First-principles data

1. tetragonal Ag2HgS4Si (No. 121), sulfur-on-mercury antisite defect, at the allowed chemical potentials that minimize its formation energy: r2SCAN with HSE06 band edges (remark: further charges may be stable) defect formation energy at the valence band maximum (q = +1) 1.48 eV, defect formation energy at the valence band maximum (q = 0) 1.27 eV, defect formation energy at the valence band maximum (q = -1) 2.44 eV, defect formation energy at the valence band maximum (q = -2) 3.60 eV
2. tetragonal Cu2O4Sr (No. 88), at T = 600 K: r²SCAN frequency at 50% cumulative lattice thermal conductivity for 100 nm grains 77 1/cm, frequency at 90% cumulative lattice thermal conductivity for 100 nm grains 181 1/cm
3. orthorhombic CaO7Ti2Zn2 (No. 44): r²SCAN stiffness matrix element C44 54.9 GPa, stiffness matrix element C55 43.5 GPa, stiffness matrix element C66 69.0 GPa
4. cubic AsSr4 (No. 221): r2SCAN+rVV10 arsenic 4s occupation number per atom 1.9, normalized first moment of the occupied As 4s projected density of states about EF -10.38 eV, arsenic 4p occupation number per atom 5.0, normalized first moment of the occupied As 4p projected density of states about EF -2.33 eV
5. C14H10ClNO2 (Cc): r2SCAN+rVV10 energy above the ground-state hull 254 meV per atom, cohesive energy (E_coh) 5.26 eV atom⁻¹, volumetric mass density 1.47 g cm⁻³
6. triclinic CrO28P8Zr3 (No. 1): r²SCAN (remark: the magnetic order is undecided) net magnetic moment μ 0.05 μ_B/atom
7. Na4PbCl6 (Cmcm): r²SCAN energy separation between the two highest valence bands 0.00 eV
8. monoclinic CoPt5 (No. 12): r²SCAN (remark: metallic, and in good metals electrons carry most of the heat) B/G ratio 2.77, speed of longitudinal sound waves 4.37 km s⁻¹, shear sound velocity 2.16 km s⁻¹, Debye velocity 2.42 km s⁻¹, Debye temperature 294 K, κ_min 0.80 W/(m K)
9. monoclinic AuSn(100) slab (No. 11), outermost layer Sn, subsurface Au: r²SCAN surface energy per unit area 0.61 J/m²
10. monolayer Bi2Te3 stacked on monolayer MoTe2: r2SCAN+rVV10 with HSE06 band edges (remark: unreliable, as it has next to no gap) band offset CBM(top layer) − CBM(bottom layer) -1.25 eV
11. Sc4In3AlN8 (R3m): GGA-PBEsol GH 120.9 GPa, Young's modulus E in the Hill approximation 303.0 GPa, second-order elastic constant C11 391.4 GPa, second-order elastic constant C12 125.6 GPa
12. CaPd2Si3 (C2/m): r²SCAN ε″ (interband, 3 eV) 11, ε″ (interband, 5 eV) 7.1
13. tetragonal Ba2Br2Fe2OSe2 (No. 139): CHGNet 0.3.0 (machine-learned potential) mean atomic volume 24.1 Å3/atom
14. cubic O3Y2 (No. 206), missing yttrium atom paired with zirconium incorporated on the yttrium sublattice: HSE (remark: the host may rearrange around Zr_Y–v_Y(+1)) metastable charge-state transition level (+1/0) referenced to the VBM 1.86 eV, metastable charge-state transition level (+1/0) under the CBM 3.80 eV
15. triclinic C16H17NO4S2 (No. 2): HSE calculated energy gap 3.07 eV
16. LiNiBr4 (I-4): GGA-PBEsol (remark: not the ground state) net magnetic moment μ 0.50 μ_B/atom